DFT results

CLa₆Mg₂O (Fm3̄m) / DFT (r2SCAN) / E_hull 0.0 meV/atom / cohesive energy 4.50 eV per atom / D(E_F) 0.88 per eV per atom / unenhanced Sommerfeld coefficient γ 20.8 mJ/(mol K²) / mass density 5.32 g cm⁻³
LaFeIrSi2 (I-4m2), (100) surface, 10.2 Å film / PBEsol+DMFT / electronic specific heat coefficient 35.105 mJ/(mol K²)
PtRb₂Te₂ (Immm) / r2SCAN+rVV10 / 50 K vibrational entropy 51.5 J/(mol K) / 100 K vibrational entropy 114.5 J/(mol K) / 200 K vibrational entropy 193.0 J/(mol K) / 298 K vibrational entropy 241.0 J/(mol K) / 600 K vibrational entropy 327.5 J/(mol K) / 1000 K vibrational entropy 391.0 J/(mol K)
AlSi₃Y₂ (Fmmm) / DFT (r2SCAN) / E_hull 72 meV/atom / cohesive energy 4.89 eV per atom / D(E_F) 0.52 per eV per atom / unenhanced Sommerfeld coefficient γ 7.38 mJ/(mol K²) / mass density 4.08 g cm⁻³
59SnO₂·15.6Ga₂O₃·13.9SiO₂·11.6ZnO glass / r2SCAN+rVV10 (remark: a learned potential made the glass) / S_vib(300 K) 2.27 k_B per atom / energy of zero-point motion 73.3 meV/atom
Ca5Rh2 (C2/m) / DFT (r2SCAN) / E_hull 46 meV/atom / cohesive energy 3.33 eV per atom / D(E_F) 0.61 per eV per atom / unenhanced Sommerfeld coefficient γ 10.08 mJ/(mol K²) / mass density 3.35 g cm⁻³
HfPt₉Zn₂ (P4/mmm) / DFT (r2SCAN) / E_hull 7 meV/atom / cohesive energy 5.68 eV per atom / D(E_F) 0.70 per eV per atom / unenhanced Sommerfeld coefficient γ 19.8 mJ/(mol K²) / mass density 18.8 g cm⁻³ / ΔH_f (incl. SOC) -0.620 eV per atom
Co₂Ge (Pnma), uniaxial [010] strain of +1.6% / PBEsol+DMFT / electronic specific heat coefficient 19.929 mJ/(mol K²)
anticotunnite Mg₂Si / DFT (r2SCAN) / electronic heat capacity 0.3 J/(mol K)
Ca₆IrPt (P3̄1c) / DFT (r2SCAN) / E_hull 53 meV/atom / cohesive energy 3.60 eV per atom / D(E_F) 0.51 per eV per atom / unenhanced Sommerfeld coefficient γ 9.68 mJ/(mol K²) / mass density 3.83 g cm⁻³ / ΔH_f (incl. SOC) -0.406 eV per atom
MnTe2O5 (P42/nbc) / r2SCAN+U / heat capacity at 50 K and constant volume 36.0 J/(mol K) / heat capacity at 100 K and constant volume 77.6 J/(mol K) / heat capacity at 200 K and constant volume 129.6 J/(mol K) / heat capacity at 298 K and constant volume 157.6 J/(mol K) / heat capacity at 600 K and constant volume 186.4 J/(mol K) / heat capacity at 1000 K and constant volume 194.4 J/(mol K)
Fe7Ir (Im-3m) / DFT (r2SCAN) / 50 K vibrational entropy 10.4 J/(mol K) / 100 K vibrational entropy 53.6 J/(mol K) / 200 K vibrational entropy 147.2 J/(mol K) / 298 K vibrational entropy 216.8 J/(mol K) / 600 K vibrational entropy 349.6 J/(mol K) / 1000 K vibrational entropy 450.4 J/(mol K)
AlBFe (Pmma) / DFT (r2SCAN) / E_hull 135 meV/atom / cohesive energy 4.96 eV per atom / D(E_F) 0.33 per eV per atom / unenhanced Sommerfeld coefficient γ 2.31 mJ/(mol K²) / mass density 5.34 g cm⁻³
CdHgS₂ (I4̄2d) / r2SCAN+rVV10 / 50 K vibrational entropy 38.8 J/(mol K) / 100 K vibrational entropy 74.0 J/(mol K) / 200 K vibrational entropy 126.4 J/(mol K) / 298 K vibrational entropy 162.4 J/(mol K) / 600 K vibrational entropy 229.6 J/(mol K) / 1000 K vibrational entropy 280.0 J/(mol K)
AgInS₂ (R3̄m) / DFT (r2SCAN) / bulk modulus K_0 in the static approximation 76 GPa / B(0 K) 74 GPa / B(300 K) 69 GPa / C_p(300 K) 98.8 J/(mol K) / specific heat (300 K) 0.345 J g⁻¹ K⁻¹; vs experimental value: AgInS2 (chalcopyrite, I-42d): bulk modulus = 54.1 GPa
S₃SeSn₃ (Cmcm) / r2SCAN+rVV10 / E_hull 127 meV/atom / cohesive energy 3.57 eV per atom / D(E_F) 0.38 per eV per atom / unenhanced Sommerfeld coefficient γ 6.37 mJ/(mol K²) / mass density 5.08 g cm⁻³ / ΔH_f (incl. SOC) -0.375 eV per atom
F₆Hg₃Os (C2/m) / r2SCAN+rVV10 / E_hull 26 meV/atom / cohesive energy 3.15 eV per atom / D(E_F) 0.09 per eV per atom / unenhanced Sommerfeld coefficient γ 2.1 mJ/(mol K²) / mass density 9.32 g cm⁻³ / ΔH_f (incl. SOC) -1.538 eV per atom
LiRh₂Sn (Fm3̄m) / PBEsol+DMFT / electronic specific heat coefficient 3.296 mJ/(mol K²)
Ni₂P₂YZr (P6₃/mmc) / DFT (r2SCAN) / E_hull 0.0 meV/atom / cohesive energy 5.62 eV per atom / D(E_F) 0.28 per eV per atom / unenhanced Sommerfeld coefficient γ 3.90 mJ/(mol K²) / mass density 6.32 g cm⁻³
B₄Ir₅ (P6₃/mmc) / DFT (r2SCAN) / heat capacity at 50 K and constant volume 46.8 J/(mol K) / heat capacity at 100 K and constant volume 101.7 J/(mol K) / heat capacity at 200 K and constant volume 158.4 J/(mol K) / heat capacity at 298 K and constant volume 186.3 J/(mol K) / heat capacity at 600 K and constant volume 213.3 J/(mol K) / heat capacity at 1000 K and constant volume 220.5 J/(mol K)
NiPtSi2 (P21/m) / DFT (r2SCAN) / heat capacity at 50 K and constant volume 18.8 J/(mol K) / heat capacity at 100 K and constant volume 47.6 J/(mol K) / heat capacity at 200 K and constant volume 78.0 J/(mol K) / heat capacity at 298 K and constant volume 88.8 J/(mol K) / heat capacity at 600 K and constant volume 96.8 J/(mol K) / heat capacity at 1000 K and constant volume 98.8 J/(mol K)
Cr₂Mn, slab cut parallel to the (0001) plane, ~12 Å slab cut parallel to {111} of the cubic parent structure, with W occupying the outermost Cr sites / PBEsol+DMFT / electronic specific heat coefficient 17.841 mJ/(mol K²)
RuTi (P4/nmm) / PBEsol+DMFT / electronic specific heat coefficient 3.904 mJ/(mol K²)
BiMg₇ (Fm3̄m) / DFT (r2SCAN) / E_hull 61 meV/atom / cohesive energy 1.82 eV per atom / D(E_F) 0.37 per eV per atom / unenhanced Sommerfeld coefficient γ 6.88 mJ/(mol K²) / mass density 3.36 g cm⁻³ / ΔH_f (incl. SOC) -0.030 eV per atom